Simulation summary

[r²SCAN+rVV10] C10H13NO6 (P1): mean Bader charge (C) = 0.47 e, mean Bader charge (H) = 0.30 e, mean Bader charge (O) = -1.23 e, mean Bader charge (N) = -1.20 e
[r²SCAN+U] orthorhombic K2NaFeO3 (Cmme): mean Bader charge (K) = 0.81 e, mean Bader charge (Na) = 0.85 e, mean Bader charge (Fe) = 1.70 e, mean Bader charge (O) = -1.39 e
[DFT (r2SCAN)] KGaO2 (Pbca): mean Bader charge (K) = 0.84 e, mean Bader charge (Ga) = 1.91 e, mean Bader charge (O) = -1.37 e
[DFT (r2SCAN)] tetragonal ThSiSe (I4/mmm): mean Bader charge (Th) = 1.94 e, mean Bader charge (Si) = -0.75 e, mean Bader charge (Se) = -1.18 e
[DFT (r2SCAN)] La3FeAlS7 (P63): mean Bader charge (La) = 1.96 e, mean Bader charge (Fe) = 1.08 e, mean Bader charge (Al) = 2.35 e, mean Bader charge (S) = -1.33 e
[DFT (r2SCAN)] NbRuRhAu (Pmmm): mean Bader charge (Nb) = 1.47 e, mean Bader charge (Ru) = -0.28 e, mean Bader charge (Rh) = -0.44 e, mean Bader charge (Au) = -0.75 e
[DFT (r2SCAN)] tetragonal Pa2Pt4BeSi3 (P-4m2): mean Bader charge (Pa) = 1.89 e, mean Bader charge (Pt) = -2.02 e, mean Bader charge (Be) = 1.46 e, mean Bader charge (Si) = 0.95 e
[r²SCAN+U] monoclinic V9O22 (P21): mean Bader charge (V) = 2.32 e, mean Bader charge (O) = -0.95 e
[DFT (r2SCAN)] Bi2CrS4 (C2/m): mean Bader charge (Bi) = 1.33 e, mean Bader charge (Cr) = 1.26 e, mean Bader charge (S) = -0.98 e
[DFT (r2SCAN)] cubic Pt2Ga2O7 (Fd-3m): mean Bader charge (Pt) = 1.66 e, mean Bader charge (Ga) = 1.94 e, mean Bader charge (O) = -1.03 e
[DFT (r2SCAN)] Zn9Ga2Al (P4/mmm): mean Bader charge (Zn) = -0.05 e, mean Bader charge (Ga) = -0.12 e, mean Bader charge (Al) = 0.73 e
[r²SCAN+rVV10] monoclinic Li4HgCl6 (Cm): mean Bader charge (Li) = 0.92 e, mean Bader charge (Hg) = 0.94 e, mean Bader charge (Cl) = -0.77 e
[DFT (r2SCAN)] hexagonal HfNiAl (P-62m): mean Bader charge (Hf) = 1.51 e, mean Bader charge (Ni) = -2.59 e, mean Bader charge (Al) = 1.07 e
[DFT (r2SCAN)] cubic LaBe13 (Fm-3c): mean Bader charge (La) = 1.34 e, mean Bader charge (Be) = -0.10 e
[DFT (r2SCAN)] triclinic CaH4P2O8 (P-1): mean Bader charge (Ca) = 1.68 e, mean Bader charge (H) = 0.66 e, mean Bader charge (P) = 3.87 e, mean Bader charge (O) = -1.51 e
[DFT (r2SCAN)] monoclinic AgZn4Ga (C2/m): mean Bader charge (Ag) = -0.37 e, mean Bader charge (Zn) = 0.11 e, mean Bader charge (Ga) = -0.06 e
[DFT (r2SCAN)] hexagonal Sc6PdIn2 (P-62m): mean Bader charge (Sc) = 1.29 e, mean Bader charge (Pd) = -3.13 e, mean Bader charge (In) = -2.30 e
[DFT (r2SCAN)] orthorhombic GeOsS (Pmn21): mean Bader charge (Ge) = 0.55 e, mean Bader charge (Os) = 0.09 e, mean Bader charge (S) = -0.63 e
[DFT (r2SCAN)] monoclinic TaIr2 (C2/m): mean Bader charge (Ta) = 1.66 e, mean Bader charge (Ir) = -0.83 e
[r²SCAN+rVV10] monoclinic C8H10Cl2MnN4O2 (C2/c): mean Bader charge (Mn) = 1.47 e, mean Bader charge (C) = 0.59 e, mean Bader charge (O) = -1.22 e, mean Bader charge (N) = -1.34 e, mean Bader charge (H) = 0.31 e, mean Bader charge (Cl) = -0.75 e
[DFT (r2SCAN)] Pd4CuIn3 (P4/mmm): mean Bader charge (Pd) = -0.53 e, mean Bader charge (Cu) = 0.18 e, mean Bader charge (In) = 0.65 e
[r²SCAN+rVV10] triclinic C14H15NO (P-1): mean Bader charge (C) = 0.06 e, mean Bader charge (H) = 0.11 e, mean Bader charge (O) = -1.24 e, mean Bader charge (N) = -1.19 e
[DFT (r2SCAN)] orthorhombic Ga (Cmcm): mean Bader charge (Ga) = 0.00 e
[r²SCAN+rVV10] orthorhombic RbKPtP2 (Cmcm): mean Bader charge (Rb) = 0.76 e, mean Bader charge (K) = 0.79 e, mean Bader charge (Pt) = -0.46 e, mean Bader charge (P) = -0.55 e
[DFT (r2SCAN)] monoclinic MnFe2AlC (C2/m): mean Bader charge (Mn) = 0.36 e, mean Bader charge (Fe) = 0.16 e, mean Bader charge (Al) = 0.85 e, mean Bader charge (C) = -1.52 e
[r²SCAN+rVV10] cubic CuPd5Te8 (F-43m): mean Bader charge (Cu) = 0.18 e, mean Bader charge (Pd) = -0.15 e, mean Bader charge (Te) = 0.07 e
[DFT (r2SCAN)] monoclinic Lu2Os2Si2C (C2/m): mean Bader charge (Lu) = 1.71 e, mean Bader charge (Os) = -1.26 e, mean Bader charge (Si) = 0.19 e, mean Bader charge (C) = -1.27 e
[DFT (r2SCAN)] RbLiCuF6 (Imma): mean Bader charge (Rb) = 0.94 e, mean Bader charge (Li) = 0.92 e, mean Bader charge (Cu) = 1.81 e, mean Bader charge (F) = -0.61 e
[DFT (r2SCAN)] tetragonal Zn4Al5 (I4/mmm): mean Bader charge (Zn) = -0.37 e, mean Bader charge (Al) = 0.30 e
[DFT (r2SCAN)] monoclinic La3Pt4Ge6 (P21/m): mean Bader charge (La) = 1.60 e, mean Bader charge (Pt) = -1.24 e, mean Bader charge (Ge) = 0.03 e
[DFT (r2SCAN)] Pd5AuAs2 (Immm): mean Bader charge (Pd) = -0.02 e, mean Bader charge (Au) = -0.27 e, mean Bader charge (As) = 0.19 e
[DFT (r2SCAN)] orthorhombic Pt3Zn2Al (Cmmm): mean Bader charge (Pt) = -1.15 e, mean Bader charge (Zn) = 0.63 e, mean Bader charge (Al) = 2.20 e